Q: What does DFT (r2SCAN) give for PbAlBa2S6 (P4/mmm)?
A: The cell volume (Z = 1) is 252.7 Å³.

Task: estimate the DFT (r2SCAN) result for FeTlO3 (R3m).
Answer: unit cell volume (hexagonal axes) 187.5 Å³ and number of atoms in the cell 15

Task: estimate the DFT (PBEsol) result for Zr2SiGe (Pmmm).
Answer: unit cell volume 72.54 Å³ and number of atoms in the cell 4

Q: What does SOGGA give for PtRuLa2Si6 (Amm2)?
A: The cell volume V (20 atoms) is 352.3 Å³.

Q: What does DFT (PBEsol) give for cubic La2O3 (Ia-3)?
A: The unit cell volume is 1436 Å³, the number of atoms in the cell is 80 and the volume per atom is 17.95 Å³.

Task: estimate the DFT (PBE) result for LaYB4C4 (P4/m).
Answer: volume of the unit cell (10 atoms) 109.7 Å³

Task: estimate the DFT (r2SCAN) result for Pt3Ru2V5 (P4/mmm).
Answer: unit-cell volume (Z = 1) 146.3 Å³

Task: estimate the PBE+U result for VOCl (vanadium(III) oxide chloride) (Pmmn).
Answer: unit cell volume 115.0 Å³ and number of formula units Z 2

Q: What does DFT (PBEsol) give for defect stannite zinc indium selenide?
A: The volume of the conventional unit cell is 371.0 Å³ and the number of atoms in the cell is 14.

Q: What does DFT (PBE) give for K5SbTe (P4/mmm)?
A: The unit cell volume is 297.0 Å³ and the number of formula units Z is 1.

Task: estimate the r2SCAN+rVV10 result for K2Th5Sb6 (R-3m).
Answer: volume of the conventional unit cell (hexagonal axes) 1449 Å³ and number of formula units Z 3

Q: What does DFT (r2SCAN) give for Ca2IrAu3Ga4 (P-4m2)?
A: The volume of the conventional unit cell is 193.4 Å³ and the number of atoms in the cell is 10.

Task: estimate the DFT (PBEsol) result for Zr3AuCu2Cs3N6 (C222).
Answer: cell volume V (Z = 2) 597.8 Å³

Q: What does PET-OMat-S (machine-learned potential) give for Sn7C (Amm2)?
A: The unit cell volume (Z = 2) is 489.3 Å³.

Q: What does DFT (r2SCAN) give for CuNb2C MAX phase?
A: The unit cell volume is 111.7 Å³ and the number of atoms in the cell is 8.

Q: What does DFT (r2SCAN) give for Nb3PSe3 (P6_3/m)?
A: The unit cell volume (14 atoms) is 295.8 Å³ and the volume per atom is 21.13 Å³.

Task: estimate the r2SCAN+rVV10 result for CuBaAsS4 (I-4).
Answer: volume of the conventional unit cell (Z = 2) 368.8 Å³ and volume per atom 26.34 Å³

Q: What does MS-PBEl give for In8Cu2AuPd (I4/mmm)?
A: The conventional cell volume is 520.8 Å³ and the number of atoms in the cell is 24.

Task: estimate the DFT (PBE) result for InSc3N4 (Pmmm).
Answer: volume of the unit cell 95.39 Å³, number of atoms in the cell 8 and volume per atom 11.92 Å³

Q: What does CHGNet 0.3.0 (machine-learned potential) give for WAlB (tungsten aluminum boride) (Cmcm) (remark: doubtful: it relaxed to a cell whose proportions differ from the given one's by over 8%)?
A: The volume of the conventional unit cell (Z = 4) is 155.1 Å³.

Q: What does DFT (r2SCAN) give for TlBO2 (thallium metaborate) (R-3c)?
A: The cell volume (hexagonal axes) is 1127 Å³ and the number of formula units Z is 18.

Q: What does DFT (PBEsol) give for MnNbB (P-62m)?
A: The volume of the unit cell (Z = 3) is 97.80 Å³ and the volume per atom is 10.87 Å³.

Q: What does hybrid DFT (HSE06) give for InN (indium(III) nitride)?
A: The cell volume is 61.76 Å³, the number of formula units Z is 2 and the volume per atom is 15.44 Å³.

Q: What does GFN1-xTB (tight binding) give for Pt7Ta (I4/mmm)?
A: The unit cell volume (16 atoms) is 266.5 Å³.